Simulation summary

## hexagonal Ga2ZnMg6 (space group P-62m, #189)
LDA results
V/N: 19.2 Å³ per atom

## orthorhombic Au7Cu5La (space group Imm2, #44)
r²SCAN results
400–700 nm absorption cross section per volume of a sphere in water in the small-particle limit: 21 μm²/μm³
700–1350 nm absorption cross section per volume of a sphere in water in the small-particle limit: 3.3 μm²/μm³

## orthorhombic InTi2Sc (space group Cmcm, #63)
r²SCAN results
ρ: 5.24 g cm⁻³

## alpha-quartz GeO2 (space group P3121), F on O's site
HSE results
total magnetic moment in charge state +1: 0 μB
total magnetic moment in charge state -1: 0 μB

## monoclinic MnSc2Ge2 (space group C2/m, #12)
r²SCAN results
C44: 67.6 GPa
C55: 64.2 GPa
C66: 76.5 GPa
C15: -3.3 GPa
C25: -0.7 GPa
C35: 4.9 GPa

## trigonal Ni3Co5Fe2 (space group P3m1, #156)
PET-OMat-S (machine-learned potential) results
remark: without LO-TO splitting
highest-frequency Γ mode without LO–TO splitting: 279 1/cm

## trigonal V2HfSSe5 (space group P3m1, #156)
r²SCAN results
density of states within about 0.2 eV of the Fermi energy: 0.425 states/eV per atom
spin polarization around the Fermi energy: 78.85 %
largest local spin magnetic moment μ_spin: 1.358 μB

## Na2TiO3 (space group Imm2)
revM06 results
calculated min. direct gap: 7.439 eV

## triclinic C5H3ClN2O2 (space group P1, #1)
HSE06+D3(BJ) results
calculated min. direct gap: 3.906 eV

## Y2MgAu4In (space group P4/mmm)
r²SCAN results
real part of the dielectric constant at a wavelength of 633 nm: -13
imaginary part of the relative permittivity at 633 nm: 10

## tetragonal Sn2Cs3Br7 (space group I4/mmm, #139)
r2SCAN+rVV10 results
C11: 46.2 GPa
C12: 4.8 GPa
C13: 7.7 GPa
C33: 36.5 GPa
C44: 3.2 GPa
C66: 4.4 GPa

## triclinic C12H8Cu3N14O6 (space group P-1, #2)
r2SCAN+rVV10 results
density-of-states mass of conduction electrons: 7.6 m0
electron effective density of states (Nc) at room temperature: 5.2e+20 cm⁻³
splitting between the lowest CB and the next like-spin CB: 0.01 eV
energy offset to the CBM of the other spin channel: 1.33 eV
hole effective mass mh*: 8.5 m0
hole DOS effective mass: 5.2 m0